{"compound": "RbS2Yb", "space_group": "R-3m", "method": "r2SCAN+rVV10", "energy above hull (E_hull) [meV atom⁻¹]": 1, "cohesive energy E_c [eV per atom]": 4.25, "D(E_F) [per eV per atom]": 0.45, "band value of the electronic specific heat coefficient [mJ/(mol K²)]": 4.24, "mass per unit volume [g/cc]": 5.09, "spin-orbit-corrected formation energy per atom [eV per atom]": -1.962}
{"compound": "YbOsSi", "space_group": "P4/nmm", "method": "DFT-r2SCAN", "energy above hull (E_hull) [meV atom⁻¹]": 4, "cohesive energy E_c [eV per atom]": 5.56, "D(E_F) [per eV per atom]": 0.91, "band value of the electronic specific heat coefficient [mJ/(mol K²)]": 6.45, "mass per unit volume [g/cc]": 11.25, "spin-orbit-corrected formation energy per atom [eV per atom]": -0.623}